Calculated properties

With BEEF-vdW, we obtain for PdRh3 in I4/mmm, no. 139 a conventional cell volume (Z = 2) of 116.9 Å³.
Calculations on Cl2CsI in R-3m, no. 166 with r2SCAN+rVV10 yield a conventional cell volume (hexagonal axes) of 411.4 Å³ and a number of formula units Z of 3.
With r2SCAN-L, we obtain for TaTi3C4 in Pm-3m a conventional cell volume (Z = 1) of 83.60 Å³.
With rev-vdW-DF2, we obtain for ordered Mo0.5W0.5Te2 in P-6m2, no. 187 a conventional cell volume (6 atoms) of 152.4 Å³ and a volume per atom of 25.40 Å³.
Calculations on As4B3In2Sb in Cm, no. 8 with DFT (r2SCAN) yield a conventional cell volume (20 atoms) of 392.6 Å³ and a volume per atom of 19.63 Å³.
With DFT (PBEsol), we obtain for BSiPN4 in R3 a conventional cell volume (hexagonal axes, Z = 3) of 249.7 Å³.
Calculations on ordered PbZr0.5Ti0.5O3 in P4mm, no. 99 with DFT (LDA) yield a conventional cell volume of 131.4 Å³ and a number of atoms in the cell of 10.
With rev-vdW-DF2, we obtain for SSe3SnW in Cm, no. 8 a conventional cell volume of 288.0 Å³ and a number of atoms in the cell of 12.
With DFT (r2SCAN), we obtain for Al2Au2Dy in P4/nmm, no. 129 a conventional cell volume (10 atoms) of 193.4 Å³.
With DFT (r2SCAN), we obtain for Fe6GaGe in P-6m2, no. 187 a conventional cell volume of 97.81 Å³, a number of formula units Z of 1 and a volume per atom of 12.23 Å³.
With MS0, we obtain for Ge2Ru2SrY in P4mm, no. 99 a conventional cell volume (Z = 1) of 130.9 Å³ and a volume per atom of 21.81 Å³.
Calculations on AsCu12S16Sb3 in Amm2, no. 38 with DFT (r2SCAN) yield a conventional cell volume (Z = 2) of 1219 Å³.